formula, symmetry, system, method, result
cubic Rb, "Im-3m, cubic", -, r²SCAN, superconducting temperature at other mu star (0.10) 0.00 K; superconducting temperature at other mu star (0.16) 0.00 K
monoclinic Ba2SrPbPt2O6, "Cm, monoclinic", under biaxial strain of +0.8% in the (010) plane, HSE, longest distance from O to its first shell of neighbours 2.069 Å; strain normal to the (010) plane -0.341 %
Mg2Pd2InGa, Pmc21, -, r²SCAN, unscreened plasma energy of free electrons 5.36 eV; least unscreened plasma energy over polarisations 4.43 eV; lowest plasmon 11.93 eV; plasmonic quality −ε1/ε2 at 633 nm 0.58; sunlight absorbed by an opaque piece 30 %; daylight through a 10 nm film 27 %
triclinic C12H11Cl2N3Zn, "P-1, triclinic", -, r2SCAN+rVV10 shifted to the HSE06 gap, refractive index at long wavelengths 2.10; electronic permittivity 4.39; birefringence at long wavelengths 1.054; birefringence at 589 nm 3.243; onset of direct absorption at 1 per μm 2.11 eV
LaRhGe3, I4mm, -, HSE, lowest optical phonon at the zone centre (negative if imaginary) 103.6 cm⁻¹
triclinic Na2HfSi2O7, "P-1, triclinic", -, r²SCAN, bulk over shear modulus 1.57; longitudinal sound speed 5.08 km/s; transverse sound speed 2.98 km/s; mean sound speed 3.31 km/s; Debye temperature 426 K; minimum lattice thermal conductivity 1.1 W/(m K)
K2AgVSe4, Fddd, "Te substituting for Se, 1 in 16", HSE, calculated widest gap near the Fermi level 1.916 eV; calculated gap between filled and empty levels 1.916 eV
C6H8KN5O2, C2/c, -, r2SCAN+rVV10, electron mass (at 11° from the normal to the bc plane) 4.1 m_e; electron mass (along b) 21 m_e
cubic Cu2MnTe2, "F-43m, cubic", -, r²SCAN, mean Bader charge (Cu) 0.12 e; mean Bader charge (Mn) 0.97 e; mean Bader charge (Te) -0.60 e
Co9Si, Imma, "double counting: fixed, bands: pbesol, kelvin: 600", "PBEsol+DMFT at 600 K with a fixed double counting, paramagnetic", "paramagnet's gap by DMFT 0.0 eV; mass enhancement by DMFT 3.39; electronic heat capacity coefficient γ by DMFT, per formula unit 372.3 mJ/(mol K²); paramagnet's largest lasting local moment along one axis by DMFT 1.26 μB; largest instantaneous local moment along one axis by DMFT 1.76 μB"
MoPt, Pmma, "(101) surface, ending in Mo over Pt", r²SCAN, tensile surface stress averaged over directions 1.7 N/m
cubic Fr2TlScF6, "Fm-3m, cubic", -, r²SCAN, formation energy -3.3 eV per atom
orthorhombic Rh2CuB, "Cmcm, orthorhombic", -, r²SCAN, interband ε2 (0.5 eV) 61; interband ε2 (0.75 eV) 43; interband ε2 (1 eV) 38; interband ε2 (1.25 eV) 27; interband ε2 (1.5 eV) 20; interband ε2 (2 eV) 23
monoclinic NaPuSn2Te4, "P2/m, monoclinic", -, r2SCAN+rVV10, hole mass (along [10−1]) 0.41 m_e; hole mass (at 3° from [101]) 0.74 m_e; hole mass (along b) 0.99 m_e
Hf2Si(001) [I4/mcm] on top of AlP(110) [F-43m], -, -, r2SCAN+rVV10, shortest distance across 2.52 Å; interface dipole -0.518 eV
BaTaO3, Pm-3m, -, BEEF-vdW, formation energy -2.9 eV per atom